DFT results

Calculations on a (0001)-oriented hexagonal gallium telluride surface with r²SCAN yield a surface ionization energy of 5.21 eV. In the lab, GaTe (C2/m) shows a surface ionisation energy of 4.95 eV.
With HSE, we obtain for Th2S3-type titanium(III) oxide a theoretical least direct gap of 0.96 eV.
Calculations on a (40-1)-oriented Zn₁₆GeSi₁₆Sb₃₁ surface in C2 with r²SCAN yield a surface energy of 0.70 J/m².
With r²SCAN, we obtain for La₂Pt₆P in C2/m a field gradient Vzz (La) of -1.14 ×10²¹ V/m², a field gradient's asymmetry (La) of 0.42, a quadrupole coupling size (La) of 5.69 MHz, a highest NQR line (La) of 1.20 MHz, a field gradient Vzz (P) of -1.21 ×10²¹ V/m² and a field gradient's asymmetry (P) of 0.82.
With r²SCAN, we obtain for LaCu₅Sn in Pnma a density of 8.48 g/cm³, an energy above competing phases of 30 meV/atom, a cohesive energy of 4.07 eV/atom and a states at Fermi level of 0.28 per eV per atom.
Calculations on SrLaMnSnO6 in P1 with r2SCAN+U yield a theoretical band gap of 0.95 eV.
With r2SCAN with HSE06 band edges, we obtain for a Sb dopant on a Ge site (Sb_Ge) in Na₈GeAs₄ in Fd-3m (remark: further charges may be stable) a unpaired electrons (charge +1) of 0.00 and a unpaired electrons (charge 0) of 1.
With r2SCAN+U, we obtain for Ba2CrMoO6 in I4/mmm a distance to the next valence band of its spin of 0.99 eV.
With r2SCAN+rVV10, we obtain for Ba₆Bi₂ON in Fm-3m a reflectance (450 nm) of 33 %, a reflectance (550 nm) of 32 %, a reflectance (633 nm) of 28 % and a reflectance (650 nm) of 27 %.
With r²SCAN, we obtain for Tl₃VSe₄ in I-43m (biaxially strained by +4.5% in the (111) plane) a volume of 31.2 Å³ per atom.
Calculations on Co₂PdPt₃ in P-3m1 with r²SCAN yield a net moment of 0.00 μB per atom.
Calculations on IrSb₂ in P2₁/c (at a temperature of 600 K) with r²SCAN yield a median free path (heat carriers) of 47 nm, a median speed (heat carriers) of 2.3 km/s and a median lifetime (heat carriers) of 19 ps.
With r2SCAN+U, we obtain for quadruple perovskite SmCu₃Fe₄O₁₂ a nearest neighbours (Cu–O) of 1.87 Å, a nearest neighbours (Fe–O) of 2.00 Å and a nearest neighbours (Sm–O) of 2.59 Å.
Calculations on Sr₂RhZn in R3m with r2SCAN+rVV10 yield an exfoliation energy of 40.0 meV/Å², an exfoliation energy of 161 meV/atom, a layer states at Fermi level of 0.42 per eV per atom, a layer work function of 2.76 eV and a layer net moment of 0.44 μB per formula unit.
Calculations on conduction-band electrons in BaAgInSe₃ in P2₁/m with r2SCAN+SOC (remark: The undoped crystal's own electrons and holes change the coefficient by 10 μV/K or more up to 10¹⁸ per cm³ at 900 K, and the second set's often at heavier doping and lower temperature too. Those values hang on the gap, and on giving electrons and holes the same relaxation time. r2SCAN usually makes a gap too narrow. HSE06 gives these bands a gap of 1.30 eV) yield a highest power factor over relaxation time (with a coefficient of at least 100 microvolt per K, 300 K) of 1.7 ×10¹⁰ W/(m K² s) and a highest power factor over relaxation time (with a coefficient of at least 100 microvolt per K, 600 K) of 14 ×10¹⁰ W/(m K² s).
Calculations on ordered Ga₀.₅Al₀.₅Te₀.₅Se₀.₅ in P6₃mc with r2SCAN+rVV10 yield a theoretical least direct gap of 1.51 eV.
Calculations on a neutral P vacancy (V_P) in SrBi₆O₄(PO₄)₄ in P-1 (under P-rich conditions, 2i site with fractional coordinates 0.35, 0.4, 0.26) with r²SCAN yield a unrelaxed formation energy of 16.30 eV and a change of net moment of 1 μB.
With HSE, we obtain for Si on Hf's site next to interstitial O in monoclinic HfO2 in P21/c a binding energy (positive if they attract) (Si_Hf(0) + O_i(+2) → Si_Hf–O_i(+2)) of 0.85 eV, a binding energy (positive if they attract) (Si_Hf(0) + O_i(+1) → Si_Hf–O_i(+1)) of 1.20 eV, a binding energy (positive if they attract) (Si_Hf(0) + O_i(0) → Si_Hf–O_i(0)) of 0.96 eV and a binding energy (positive if they attract) (Si_Hf(0) + O_i(-2) → Si_Hf–O_i(-2)) of 0.96 eV.
Calculations on SrCu₃Ge₄O₁₂ in Im-3 (biaxially strained by +2% in the (001) plane) with PET-OMat-S (machine-learned potential) yield a volume of 10.3 Å³ per atom.
With r²SCAN, we obtain for La₆Mg₄Pd₁₃ in Im-3m a mean Bader charge (La) of 1.45 e, a mean Bader charge (Mg) of 1.38 e and a mean Bader charge (Pd) of -1.09 e.
With r²SCAN, we obtain for LaCu₂Sn₂ in I4/mmm an interband ε2 (3 eV) of 14 and an interband ε2 (5 eV) of 9.3.
With r2SCAN+rVV10, we obtain for a-As₁₄Te₅₄S₃₂ (remark: a learned potential made the glass) a harmonic heat capacity (100 K) of 0.201 J/(g K), a harmonic heat capacity (150 K) of 0.232 J/(g K), a harmonic heat capacity (200 K) of 0.249 J/(g K), a harmonic heat capacity (250 K) of 0.258 J/(g K), a harmonic heat capacity (300 K) of 0.264 J/(g K) and a harmonic heat capacity (400 K) of 0.270 J/(g K).
With HSE06+SOC, we obtain for Cu₂ZnSiTeSe₃ in Cm a undoped Seebeck coefficient (best conducting, 900 K) of -238 μV/K, a undoped Seebeck coefficient (second, 900 K) of -449 μV/K and a undoped Seebeck coefficient (third, 900 K) of -647 μV/K.
With r2SCAN with HSE06 band edges, we obtain for an O interstitial (Oᵢ) in BaSm₂PtO₅ in P4/mbm (remark: further charges may be stable) an emission width at 300 K (electron capture at charge 0) of 0.60 eV.
With r2SCAN+U, we obtain for SrCoSbO₅ in C2/c an electrons per atom (filled shells, O 2p) of 5.1 and a band centre from the valence band top (filled shells, O 2p) of -2.39 eV.
Calculations on YMn₂Si₂ in I4/mmm with GGA-PBEsol yield a lowest optical phonon at the zone centre (negative if imaginary) of 172.6 cm⁻¹.
Calculations on C8H5NO5 in P21/c with HSE yield a theoretical band gap of 3.04 eV.
With r2SCAN+SOC, we obtain for CaMg2P2 in P-3m1 a undoped conductivity over relaxation time (a, 900 K) of 0.00023 ×10¹⁸ per Ω m s and a undoped conductivity over relaxation time (c, 900 K) of 0.00015 ×10¹⁸ per Ω m s.
With the study of a defect (r2SCAN+rVV10, against HSE06's band edges), we obtain for a Cu interstitial defect (Cuᵢ) in wurtzite indium antimonide in P6₃mc a defect's formation energy in mid-gap, under the growth that favours it of 1.12 eV and an interstitial's formation energy in mid-gap, from its element of 1.12 eV.
Calculations on a Sc dopant on a Np site (Sc_Np) in neptunium disilicide in C2/c (substituted fraction x = 1/8) with GGA-PBEsol yield a density of states within about 0.4 eV of the Fermi level of 1.644 states/eV per atom, a spin polarisation near the Fermi level of 8.92 %, a net spin moment of the cell of 3.762 μB and a largest spin moment on one atom of 3.310 μB.
With r²SCAN, we obtain for AgCrTeF2 in P4/mmm (at 300 K) (remark: metallic, and in good metals electrons carry most of the heat; the lattice part leaves out scattering by electrons, so may be too high) a lattice thermal conductivity (a) of 12 W/(m K), a lattice thermal conductivity (b) of 12 W/(m K) and a lattice thermal conductivity (c) of 1.9 W/(m K).
With r2SCAN+rVV10, we obtain for C₁₀H₁₂CuN₈S₂ in P2₁/c a bulk over shear modulus of 2.37, a longitudinal sound speed of 3.81 km/s, a transverse sound speed of 1.98 km/s, a mean sound speed of 2.21 km/s, a Debye temperature of 300 K and a minimum lattice thermal conductivity of 0.90 W/(m K).